Crystal  Symmetry  Theory  Volume [Å³/atom]
Ce1 Cl9 Cs3 Li2  P-3m1, No. 164  r2SCAN+rVV10  28.5